First-principles data

When Al₄Pt₅Mg in P4/mmm, No. 123 is calculated with DFT (r2SCAN), the unit cell volume (Z = 1) is 146.6 Å³.